Computed values

With derived from displacements and Berry phases for the dielectric response (r2SCAN), we obtain for MgMnTe2 (I-42d) a lowest polar vibration of 183 cm⁻¹.
With derived from displacements and Berry phases for the dielectric response (r2SCAN+U), we obtain for orthorhombic SrCuO<sub>2</sub> a lowest polar vibration of 140 cm⁻¹.
With derived from displacements and Berry phases for the dielectric response (r2SCAN+U), we obtain for Na<sub>14</sub>Cu<sub>7</sub>Ti<sub>5</sub>Sn<sub>2</sub>O<sub>28</sub> (P-1) a lowest polar vibration of 124 cm⁻¹.